Computed values

- cubic Ru<sub>2</sub>VTi (No. 225): DFT-r2SCAN largest spin moment within a sphere 0.67 μB
- monoclinic Al<sub>4</sub>PtIr<sub>3</sub> (No. 10): DFT-HSE06 computed band gap 0.00 eV
- rhombohedral ScFeSr<sub>3</sub>O<sub>6</sub> (No. 167): r²SCAN+U shifted to the HSE06 gap onset of direct absorption at 1 per μm 3.70 eV, computed onset above band gap 0.28 eV, onset of direct absorption at 10 per μm 4.30 eV, direct absorption at 589 nm 0.00 per μm, efficiency of an ideal solar cell 0.5 μm thick by direct absorption 0.8 %
- tetragonal ScGdSi (No. 139): DFT-r2SCAN highest mode slope 5.3 cm-1/GPa, highest mode Gruneisen parameter 1.42, least Gruneisen parameter of modes from 50 cm-1 0.8, bulk modulus 75 GPa
- monoclinic SrBOF<sub>3</sub> (No. 14): DFT-r2SCAN vibrational free energy (50 K) 80 meV/atom, vibrational free energy (100 K) 78 meV/atom, vibrational free energy (200 K) 67 meV/atom, vibrational free energy (298 K) 50 meV/atom, vibrational free energy (600 K) -37 meV/atom, vibrational free energy (1000 K) -205 meV/atom
- monoclinic Pt<sub>3</sub>Pd<sub>2</sub>Rh<sub>2</sub> (No. 12): DFT-r2SCAN nearest neighbours (Rh–Pt) 2.71 Å, nearest neighbours (Rh–Pd) 2.73 Å, nearest neighbours (Pd–Pt) 2.75 Å
- orthorhombic SnAu<sub>3</sub>La<sub>2</sub> (No. 25): DFT-r2SCAN computed band gap 0.00 eV
- tetragonal Pd<sub>14</sub>MnNb (No. 123): r²SCAN with spin–orbit coupling orbital moments (spins along c, Nb) -0.003 μB
- tetragonal Pd<sub>9</sub>NbSc<sub>2</sub> (No. 123): DFT-r2SCAN bulk modulus 176 GPa
- monoclinic Bi<sub>3</sub>SbTe<sub>2</sub> (No. 15): r²SCAN+rVV10 electrons per atom (filled shells, Sb 5p) 3.4, band centre from the Fermi level (filled shells, Sb 5p) -2.94 eV, electrons per atom (filled shells, Te 5s) 1.9, band centre from the Fermi level (filled shells, Te 5s) -11.67 eV, electrons per atom (filled shells, Te 5p) 4.2, band centre from the Fermi level (filled shells, Te 5p) -3.33 eV
- orthorhombic Cu<sub>4</sub>Y<sub>3</sub>Si<sub>4</sub> (No. 71): DFT-r2SCAN shear modulus 81.9 GPa, Young's modulus 198 GPa, Poisson ratio 0.21, density 5.71 g/cm³, hydrostatic bulk modulus 114 GPa, universal anisotropy index 0.09
- monoclinic Zn<sub>2</sub>Mg<sub>3</sub>Sr<sub>2</sub> (No. 12): DFT-r2SCAN electron phonon coupling lambda 0.46, three lowest branches share of lambda 29 %, superconducting temperature 0.50 K, superconducting temperature anisotropic 0.56 K, superconducting temperature by McMillan's formula 0.59 K, superconducting temperature by Allen and Dynes formula 0.60 K
- Y2Ni7Zn3 (P2/m): DFT-r2SCAN resistivity times mean free path along worst axis 21.7 ×10⁻¹⁶ Ω m²
- orthorhombic PbLiNaCl<sub>4</sub> (No. 74): r²SCAN+rVV10 energy above hull 60 meV/atom, cohesive energy 3.37 eV/atom, density 3.51 g/cm³, formation energy with spin-orbit coupling -1.744 eV/atom
- monoclinic selenium tetrafluoride (No. 4), at 1 GPa: rev-vdW-DF2 computed band gap 4.44 eV
- monoclinic Zn<sub>5</sub>AuCa<sub>6</sub> (No. 12): DFT-r2SCAN density of states within about 0.4 eV of the Fermi level 0.630 states/eV per atom
- orthorhombic MgY<sub>2</sub> (No. 63): DFT-r2SCAN formation energy -0.07 eV/atom
- monoclinic Zn<sub>2</sub>Ag<sub>2</sub>Sr<sub>3</sub> (No. 12): DFT-r2SCAN elastic constant (C44) 13.5 GPa, elastic constant (C55) 14.5 GPa, elastic constant (C66) 11.1 GPa, elastic constant (C15) 0.9 GPa, elastic constant (C25) 1.2 GPa, elastic constant (C35) 5.9 GPa
- LaRh2Pd3 (Cmmm): DFT-r2SCAN resistivity times mean free path along worst axis 14.5 ×10⁻¹⁶ Ω m²
- monoclinic CuRb<sub>2</sub>AsO<sub>4</sub> (No. 11): DFT-r2SCAN electron density of states mass 0.66 m_e, effective density of conduction states at 300 K 1.3e+19 per cm³, distance to the next conduction band 1.14 eV, hole mass 1.8 m_e, hole density of states mass 7.0 m_e, effective density of valence states at 300 K 4.7e+20 per cm³
- wurtzite magnesium telluride: BEEF-vdW, with its ensemble's spread formation energy -0.90 eV/atom [measured: formation enthalpy -208 kJ/mol (wurtzite (B4), 298 K)]
- I4<sub>1</sub>/a SrWO<sub>4</sub>(001) deposited on I4/mmm Sr<sub>2</sub>TiO<sub>4</sub>(001): r²SCAN+rVV10 work of separation 0.941 J/m², shortest distance across 2.11 Å, interface dipole 2.78 eV
- Pd2ZrSb (P63/mmc): DFT-r2SCAN plasma frequency 3.57 eV, rms Fermi velocity 3.88 ×10⁵ m/s, resistivity times mean free path 17.1 ×10⁻¹⁶ Ω m², lowest plasma frequency 1.97 eV, highest plasma frequency 4.15 eV, resistivity times mean free path along best axis 13.1 ×10⁻¹⁶ Ω m²
- tetragonal Zn<sub>7</sub>CuSr<sub>2</sub> (No. 115): DFT-r2SCAN mean Bader basin volume (Sr) 19.2 Å³, mean Bader basin volume (Cu) 18.7 Å³, mean Bader basin volume (Zn) 20.0 Å³
- monoclinic PtNi<sub>3</sub> (No. 12): DFT-r2SCAN elastic constant (C11) 358 GPa, elastic constant (C12) 115 GPa, elastic constant (C13) 137 GPa, elastic constant (C22) 371 GPa, elastic constant (C23) 165 GPa, elastic constant (C33) 333 GPa
- tetragonal Ni<sub>17</sub>Ti<sub>6</sub>Ge<sub>7</sub> (No. 107): DFT-r2SCAN shear modulus 84 GPa, Young's modulus 221 GPa
- orthorhombic Zn<sub>3</sub>AgPd<sub>4</sub> (No. 47): DFT-r2SCAN bulk modulus 153 GPa
- trigonal CdAgNaSe<sub>2</sub> (No. 156): r²SCAN+rVV10 shifted to the HSE06 gap refractive index at long wavelengths 2.59, electronic permittivity 6.69, refractive index at 589 nm 2.68, birefringence at long wavelengths 0.026, birefringence at 589 nm 0.044, onset of direct absorption at 1 per μm 0.81 eV
- monoclinic PuAc<sub>2</sub>K<sub>3</sub>Se<sub>6</sub> (No. 12): r²SCAN+rVV10 sizes of spin moments (with spin-orbit coupling, Pu) 4.68 μB, net spin moment (with spin-orbit coupling) 4.86 μB per formula unit
- cubic Fe<sub>4</sub>HfSb (No. 216): DFT-r2SCAN interband ε2 (3 eV) 18, interband ε2 (5 eV) 8.8
- rhombohedral Ir<sub>3</sub>MnLa<sub>2</sub> (No. 166): DFT-r2SCAN computed band gap 0.00 eV
- hexagonal ZrY<sub>2</sub>Mg<sub>6</sub>(10-10) surface (No. 191), 7.7 Å film: DFT-r2SCAN mean distance to the nearest neighbour 3.012 Å, distance between the film's outermost nuclei 5.017 Å, shortest distance between two atoms 2.890 Å